Calculated properties

Within r2SCAN+U+rVV10, monoclinic FeThCl<sub>6</sub> in C2/c is found to have a Fe-site V<sub>zz</sub> of 20.0 ×10²¹ V/m², a η<sub>Q</sub>(Fe) of 0.12, a Th-site V<sub>zz</sub> of 15.2 ×10²¹ V/m², a η<sub>Q</sub>(Th) of 0.11, a Th quadrupolar coupling constant C<sub>Q</sub> (absolute value) of 1146 MHz and a highest NQR transition frequency for Th of 343 MHz.

NaSn(CO3)(PO4) in P21/m was studied in DFT (r2SCAN), where its C-site V<sub>zz</sub> equals 2.68 ×10²¹ V/m², its η<sub>Q</sub>(C) equals 0.68, its P-site V<sub>zz</sub> equals 0.25 ×10²¹ V/m² and its η<sub>Q</sub>(P) equals 0.34.